At the r²SCAN with HSE06 band edges level, $\mathrm{V_{S}}$ in Cu$_{2}$GaBS$_{4}$ [No. 82] (under the most favorable growth conditions for the defect) (remark: further charges may be stable) shows a formation energy with the Fermi level at midgap of 1.94 eV.
At the r2SCAN meta-GGA level, Ti$_{5}$TaRh$_{4}$ [No. 123] shows an average Ti Bader charge of 1.34 e, an average Ta Bader charge of -0.79 e and an average Rh Bader charge of -1.47 e.
According to DFT (PBEsol), RbLiCuAs [No. 11] (remark: doubtful) has a ⟨ε$_{∞}$⟩ of 11.19 and a directionally averaged long-wavelength refractive index of 3.345.
At the r2SCAN meta-GGA level, LiCaRhH6 [F-43m] shows an average volume per atom of 9.4 Å3/atom.
At the r2SCAN meta-GGA level, a $\mathrm{Sc_{Ga}}$-$\mathrm{Be_{i}}$ pair in wurtzite GaN shows an E$_{bind}$ for ($\mathrm{Sc_{Ga}}$-$\mathrm{Be_{i}}$)$^{2+}$ from $\mathrm{Sc_{Ga}}^{0}$ + $\mathrm{Be_{i}}^{2+}$ (> 0 is attractive) of 0.44 eV.
According to r2SCAN meta-GGA, Fe$_{7}$Ir [No. 229] has an optical dielectric constant (real part, 633 nm) of -1.2 and an imaginary permittivity ε″ at 633 nm of 20.
According to the study of a defect (r²SCAN+rVV10, against HSE06's band edges), $\mathrm{H_{i}}$ in SiSeS [No. 14] has a defect formation energy E$_{f}$ (E$_{F}$ at midgap, most favorable chemical potentials) of 1.89 eV.
According to r2SCAN meta-GGA, YbS$_{2}$ [No. 2] has a S–S nearest-neighbor distance of 2.22 Å and a d$_{NN}$(Yb–S) of 2.75 Å.
According to r²SCAN+rVV10, C$_{13}$H$_{13}$N$_{3}$O$_{3}$ [No. 2] has an energy separation between the two highest valence bands of 0.28 eV.
At the DFT (PBEsol) level, In3GaBi4 [I-42m] shows a ΔE$_{f}$ of 0.06 eV atom⁻¹.
According to HSE06 hybrid DFT, Cs$_{2}$RbCrCl$_{6}$ [No. 225] has a theoretical minimum direct band gap of 4.42 eV.
According to r²SCAN+rVV10, P6/mmm SrAg5(0001) on P4/mmm SrNb4O6(001) has a work per unit area to separate the interface into two free surfaces of 1.33 J/m^2, a minimum distance across the interface d$_{min}$ of 2.55 Å and a work function difference (SrAg$_{5}$ minus SrNb$_{4}$O$_{6}$) of 0.62 eV.